Computed values

Formula & Symmetry & Functional & Bulk modulus [GPa] \\
\hline
MgCrRh4Ga2 & P4/mmm & r2SCAN & 190 \\
YHf2Ir2 & I4/mmm & r2SCAN & 149 \\
monoclinic Mg$_{4}$Fe$_{3}$GaO$_{16}$B$_{4}$ & Pm, monoclinic & r2SCAN+U & 158 \\
ZrTaN & P4/nmm & r2SCAN & 225 \\